Calculated properties

Crystal	Symmetry	Method	Result
Ir2ZnAl	P4/mmm	LDA	cell volume 52.02 Å³; number of formula units Z 1
MnFe4	P-1	MACE-MPA-0 (machine-learned potential)	unit cell volume 57.64 Å³; number of formula units Z 1
bismuth monobromide	C2/m	vdW-DF-cx	unit cell volume 548.5 Å³; number of formula units Z 8
PdPtAu2Cu2In2	C222	r²SCAN	volume of the conventional unit cell 256.5 Å³; number of formula units Z 2; volume per atom 16.03 Å³
Li2Fe2Os2O9	P-3c1	r²SCAN	unit cell volume (30 atoms) 303.3 Å³
YCo2NiGa4	R-3m	r²SCAN	volume of the conventional unit cell (hexagonal axes, 24 atoms) 356.5 Å³; volume per atom 14.85 Å³
Pd3Te8	R-3	r²SCAN	volume of the conventional unit cell (hexagonal axes) 846.1 Å³; number of formula units Z 3
Fe2PdNi	P3m1	PET-OMat-S (machine-learned potential)	unit cell volume 50.47 Å³; number of formula units Z 1; volume per atom 12.62 Å³
Ca2CdWO6	P21/c	r²SCAN	cell volume (20 atoms) 252.8 Å³; volume per atom 12.64 Å³
C-type scandia	-	HSEsol	volume of the unit cell 927.2 Å³; number of atoms in the cell 80; volume per atom 11.59 Å³
Y6Al2N	Fm-3m	r²SCAN	cell volume 887.0 Å³; number of formula units Z 4; volume per atom 24.64 Å³
TaNb3Mn4	P4/mmm	r²SCAN	unit cell volume 113.4 Å³; number of atoms in the cell 8; volume per atom 14.18 Å³
ScTiPt4Al2	P4/mmm	HSE06	conventional cell volume 124.7 Å³; number of atoms in the cell 8; volume per atom 15.59 Å³
Ge2O	P-3m1	MS2	unit-cell volume 41.94 Å³; number of atoms in the cell 3; volume per atom 13.98 Å³
ordered In0.6Ga0.2Al0.2As	Cm	AM05	volume of the unit cell 520.9 Å³; number of atoms in the cell 20
CuAl6	C2/m	EAM (force field)	unit-cell volume 213.3 Å³; number of formula units Z 2
ordered NaSe0.75S0.25	P3m1	SOGGA11-X	volume of the conventional unit cell (8 atoms) 201.1 Å³; volume per atom 25.14 Å³
Mg8NiPd5Cu2	P2/m	r²SCAN	unit cell volume (16 atoms) 246.2 Å³; volume per atom 15.39 Å³
BeF2	I-42d	r²SCAN	unit cell volume 150.5 Å³; number of formula units Z 4
AlB4N5	I-4	TPSS	unit cell volume 135.4 Å³; number of atoms in the cell 20
ordered HgSe0.125Te0.875	Fmm2	Stillinger-Weber (force field)	cell volume V 2110 Å³; number of atoms in the cell 64
Ca4PI5	C2/m	GGA-PBEsol	conventional cell volume 688.0 Å³; number of atoms in the cell 20
Mo4IrRhCu2	P4/mmm	HSEsol	cell volume 109.4 Å³; number of formula units Z 1; volume per atom 13.68 Å³
Ti3Se5	P-1	r²SCAN	cell volume 339.7 Å³; number of formula units Z 2
Sn3SSe5	P3m1	rVV10	cell volume 237.9 Å³; number of formula units Z 1; volume per atom 26.44 Å³
Ti2HgC	P63/mmc	r²SCAN	cell volume V (8 atoms) 117.8 Å³
KNaPdH2	P4/nmm	HSE06	unit cell volume (10 atoms) 179.4 Å³
NiMo	P-6m2	SevenNet-0 (machine-learned potential)	unit cell volume 26.78 Å³; number of atoms in the cell 2; volume per atom 13.39 Å³
Na3LiF4	Pm-3m	GGA-PBEsol	cell volume 92.75 Å³; number of formula units Z 1; volume per atom 11.59 Å³
PbSnTe2	P21/m	r2SCAN+rVV10	unit cell volume (8 atoms) 264.9 Å³; volume per atom 33.11 Å³
Au2CdSiS2Se2	C2	r²SCAN	cell volume V 381.6 Å³; number of atoms in the cell 16
Ta2NbN3	P-6	SevenNet-0 (machine-learned potential)	unit cell volume (6 atoms) 69.89 Å³